Ca₂Co₁₂P₇ in P6̄
functional: r²SCAN
cell volume (21 atoms): 248.0 Å³

LaYGa2O6 in Pmn21
functional: r²SCAN
unit cell volume: 229.0 Å³
number of atoms in the cell: 20

HfNb₂C₂ in R3̄m
functional: r²SCAN
unit-cell volume (hexagonal axes, 15 atoms): 201.9 Å³

Rb₂AgCrCl₆ in Fm3̄m
functional: r²SCAN
unit-cell volume (40 atoms): 1030 Å³